## Cr<sub>2</sub>InScO<sub>8</sub> [P-3m1, no. 164]
DFT-r2SCAN results
volume of the unit cell (Z = 1): 191.4 Å³

## SnAu<sub>4</sub>Sr [C2/m, no. 12]
DFT-r2SCAN results
volume of the unit cell: 552.5 Å³
number of formula units Z: 4
volume per atom: 23.02 Å³

## Co<sub>2</sub>N [Cmmm, no. 65]
DFT-r2SCAN results
volume of the unit cell (12 atoms): 113.4 Å³

## VMoN2 [Pmm2]
PET-OMAD-S (machine-learned potential) results
volume of the unit cell: 36.53 Å³
number of formula units Z: 1

## AlN
MEAM (force field) results
volume of the unit cell (Z = 2): 41.76 Å³

## Au5InF8 [R-3m]
DFT (LDA) results
volume of the unit cell (hexagonal axes): 597.1 Å³
number of atoms in the cell: 42

## Cu<sub>2</sub>Ta [Immm, no. 71]
DFT-HSE06 results
volume of the unit cell: 83.35 Å³
number of formula units Z: 2

## HgZn<sub>2</sub>AgMg<sub>2</sub> [C2/m, no. 12]
HISS results
volume of the unit cell: 222.2 Å³
number of atoms in the cell: 12

## PtCoGeSi [P4mm, no. 99]
MACE-MPA-0 (machine-learned potential) results
volume of the unit cell (Z = 1): 55.37 Å³

## CeRb<sub>2</sub>Sb<sub>2</sub>O<sub>6</sub> [C2/m, no. 12]
r²SCAN+rVV10 results
volume of the unit cell: 477.4 Å³
number of formula units Z: 2
volume per atom: 21.70 Å³

## Sc<sub>3</sub>PTe<sub>2</sub> [C2/c, no. 15]
DFT-PBEsol results
volume of the unit cell (Z = 4): 534.6 Å³

## TiTeO<sub>4</sub> [Pna2<sub>1</sub>, no. 33]
DFT-r2SCAN results
volume of the unit cell: 289.0 Å³
number of formula units Z: 4
volume per atom: 12.04 Å³

## RhPd<sub>3</sub>Cr<sub>12</sub> [Fm-3, no. 202]
MS1 results
volume of the unit cell (Z = 4): 775.2 Å³

## Zn<sub>2</sub>MgO<sub>3</sub> [I4/mmm, no. 139]
LAK results
volume of the unit cell: 118.4 Å³
number of atoms in the cell: 12

## Ta<sub>2</sub>ScYO<sub>8</sub> [P2, no. 3]
MACE-MPA-0 (machine-learned potential) results
volume of the unit cell (12 atoms): 151.2 Å³
volume per atom: 12.60 Å³

## Ti<sub>2</sub>CsSe<sub>2</sub> [I4/mmm, no. 139]
DFT-r2SCAN results
volume of the unit cell (Z = 2): 256.7 Å³